DFT results

Crystal	Space group	Method	Result
Er5S7	C2/m	r2SCAN	average Bader volume of Er 14.9 Å^3; average Bader volume of S 27.1 Å^3
Sc$_{6}$Te$_{3}$Se$_{2}$S	C2/m, #12	r2SCAN	average Bader volume of Sc 12.0 Å^3; average Bader volume of Te 36.7 Å^3; average Bader volume of Se 30.2 Å^3; average Bader volume of S 26.3 Å^3
SrAg$_{6}$Ge$_{2}$ (strontium silver germanide)	P4/mmm, #123	r2SCAN	average Bader volume of Sr 19.1 Å^3; average Bader volume of Ag 19.1 Å^3; average Bader volume of Ge 22.0 Å^3
ZrMnAl5	P4/mmm	r2SCAN	average Bader volume of Zr 16.1 Å^3; average Bader volume of Mn 25.6 Å^3; average Bader volume of Al 15.1 Å^3
Ca$_{2}$CrRhO$_{6}$ (calcium chromium rhodium oxide)	P2$_{1}$/c, #14	r2SCAN+U	average Bader volume of Ca 10.9 Å^3; average Bader volume of Cr 7.0 Å^3; average Bader volume of Rh 10.4 Å^3; average Bader volume of O 11.6 Å^3
SrLaAgSeS$_{2}$	Cmcm, #63	r2SCAN+rVV10	average Bader volume of Ag 20.0 Å^3; average Bader volume of Sr 19.8 Å^3; average Bader volume of La 20.9 Å^3; average Bader volume of Se 31.5 Å^3; average Bader volume of S 31.6 Å^3
Rh$_{4}$Zn$_{3}$Ge (rhodium zinc germanide)	P4/mmm, #123	r2SCAN	average Bader volume of Rh 15.9 Å^3; average Bader volume of Zn 10.3 Å^3; average Bader volume of Ge 12.0 Å^3
NiRhSn	P4/nmm	r2SCAN	average Bader volume of Ni 11.8 Å^3; average Bader volume of Rh 18.0 Å^3; average Bader volume of Sn 16.0 Å^3
BaPt2Ga	Pmmn	r2SCAN	average Bader volume of Ba 27.6 Å^3; average Bader volume of Pt 25.6 Å^3; average Bader volume of Ga 16.2 Å^3
intermetallic Ba$_{12}$IrPd$_{6}$	R$\bar{3}$, #148	r2SCAN	average Bader volume of Ba 36.1 Å^3; average Bader volume of Ir 44.6 Å^3; average Bader volume of Pd 47.5 Å^3
LiPb$_{2}$GaBr$_{6}$ (lithium lead gallium bromide)	R3, #146	r2SCAN+rVV10	average Bader volume of Li 4.0 Å^3; average Bader volume of Pb 25.7 Å^3; average Bader volume of Ga 23.4 Å^3; average Bader volume of Br 39.5 Å^3
C4H7NO4	C2/c	r2SCAN+rVV10	average Bader volume of C 6.1 Å^3; average Bader volume of H 3.6 Å^3; average Bader volume of O 16.0 Å^3; average Bader volume of N 12.3 Å^3